Simulation summary

compound, symmetry, method, remark, result
monoclinic ZnCdHg3STe4, Cm, Stillinger-Weber (force field), -, cell volume 1222 Å³; number of formula units Z 4
tetragonal CaTiPt2Ge, I-4m2, optPBE-vdW, -, cell volume 194.8 Å³; number of formula units Z 2
orthorhombic Si2CO6, C222, DFT-PBEsol, -, cell volume V 209.7 Å³; number of atoms in the cell 18
orthorhombic Sr2SnBi2, Immm, r²SCAN+rVV10, -, unit cell volume 341.7 Å³; number of formula units Z 2
trigonal IrTe, P-3m1, r²SCAN+D4, -, unit-cell volume 94.32 Å³; number of formula units Z 2
tetragonal MgHgC4N4S4, I-4, DFT-r2SCAN, doubtful: two programs disagree under PBEsol, unit-cell volume (28 atoms) 570.3 Å³; volume per atom 20.37 Å³
chalcopyrite CdSnSb2, -, DFT-r2SCAN, -, unit cell volume 559.7 Å³; number of formula units Z 4; volume per atom 34.98 Å³
monoclinic Ni4Sn3, Pm, DFT-r2SCAN, -, unit cell volume 869.7 Å³; number of formula units Z 8
orthorhombic VRuIrSi3, Pmm2, DFT-PBEsol, -, unit cell volume (6 atoms) 90.75 Å³
Hf4Mo, R-3m, DFT-r2SCAN, -, cell volume V (hexagonal axes) 308.8 Å³; number of formula units Z 3; volume per atom 20.59 Å³
tetragonal Ag3ScF2Cl4, I4/mmm, DFT-PBE, -, volume of the unit cell 579.4 Å³; number of atoms in the cell 20
hexagonal Pd2CuSn, P-6m2, rev-vdW-DF2, -, unit cell volume 72.52 Å³; number of formula units Z 1; volume per atom 18.13 Å³
rhombohedral GaRhF6, R-3, WC, -, "unit-cell volume (hexagonal axes, Z = 3) 284.6 Å³"
orthorhombic CaPd2H2, Immm, DFT-r2SCAN, -, volume of the unit cell 126.9 Å³; number of formula units Z 2; volume per atom 12.69 Å³
trigonal cesium hexafluorotitanate (Cs2TiF6), P-3m1, SevenNet-0 (machine-learned potential), -, cell volume V 177.1 Å³; number of formula units Z 1
monoclinic Au5Cu2, C2/c, EAM (force field), -, unit cell volume (Z = 4) 421.0 Å³; volume per atom 15.04 Å³
cubic AuSn2, Fm-3m, DFT-PBEsol, -, unit-cell volume 297.9 Å³; number of formula units Z 4; volume per atom 24.82 Å³
rhombohedral CdBe4S2Se3, R3m, DFT-r2SCAN, -, "volume of the conventional unit cell (hexagonal axes, 30 atoms) 542.7 Å³"
triclinic C16H6Cl14Si2, P-1, r²SCAN+rVV10, -, cell volume 1313 Å³; number of formula units Z 2
Nb3MoO8, Cmmm, SevenNet-0 (machine-learned potential), -, unit cell volume (Z = 2) 298.2 Å³
orthorhombic InAlPSb, Pmm2, PET-OMat-S (machine-learned potential), -, volume of the unit cell 89.65 Å³; number of formula units Z 1
orthorhombic In4AlSb3As2, Imm2, DFT-r2SCAN, -, unit-cell volume (20 atoms) 624.8 Å³
orthorhombic Y3RhPd2In2Sn, Amm2, DFT-r2SCAN, -, unit cell volume 387.2 Å³; number of formula units Z 2; volume per atom 21.51 Å³
monoclinic Zr3MoC2N2, Cm, DFT-r2SCAN, -, conventional cell volume 191.5 Å³; number of atoms in the cell 16